Calculated properties

Task: estimate the r2SCAN result for Mg$_2$Pt$_5$In (Pbam).
Answer: ε$_1$ at 633 nm -13 and ε″(633 nm) 34

Task: estimate the r2SCAN result for YZr2Rh2 (I4/mmm).
Answer: ε$_1$ at 633 nm 3.3 and ε″(633 nm) 20

Q: What does r2SCAN give for TaFe$_4$Sn (F$\bar{4}$3m)?
A: The ε$_1$ at 633 nm is 5.7 and the ε″(633 nm) is 28.

Q: What does r2SCAN give for YCu$_2$Al (R$\bar{3}$m)?
A: The ε$_1$ at 633 nm is -6.5 and the ε″(633 nm) is 13.

Task: estimate the r2SCAN result for Rh$_2$Pt$_4$Sb (C2/m).
Answer: ε$_1$ at 633 nm -14 and ε″(633 nm) 29

Task: estimate the r2SCAN result for Ca$_8$Mg$_2$Ag (C2/m).
Answer: ε$_1$ at 633 nm -8.6 and ε″(633 nm) 5.3

Task: estimate the r2SCAN result for YSc$_2$Au$_4$Si$_4$ (Immm).
Answer: ε$_1$ at 633 nm 9.0 and ε″(633 nm) 23

Task: estimate the r2SCAN result for Ru$_2$HfAl (P4/mmm).
Answer: ε$_1$ at 633 nm 9.3 and ε″(633 nm) 10

Task: estimate the r2SCAN result for ScZr$_2$TiO (P4/mmm).
Answer: ε$_1$ at 633 nm -1.6 and ε″(633 nm) 20

Task: estimate the r2SCAN result for Y4PdZn (F-43m).
Answer: ε$_1$ at 633 nm -1.8 and ε″(633 nm) 19

Task: estimate the r2SCAN result for ScNiGa (C2/m).
Answer: ε$_1$ at 633 nm -2.8 and ε″(633 nm) 19

Task: estimate the r2SCAN result for PdCu5Ga2 (Pbam).
Answer: ε$_1$ at 633 nm -8.9 and ε″(633 nm) 12

Q: What does r2SCAN give for Sr$_2$Zn$_5$Sn$_3$ (P4mm)?
A: The ε$_1$ at 633 nm is 4.0 and the ε″(633 nm) is 25.

Q: What does r2SCAN give for ThNi$_2$Si$_2$ (I4/mmm)?
A: The ε$_1$ at 633 nm is 4.5 and the ε″(633 nm) is 17.

Task: estimate the r2SCAN result for ScZr$_5$N$_6$ (C2/m).
Answer: ε$_1$ at 633 nm -12 and ε″(633 nm) 1.4

Q: What does r2SCAN give for LaNi$_2$GaAs (P4/nmm)?
A: The ε$_1$ at 633 nm is -0.02 and the ε″(633 nm) is 12.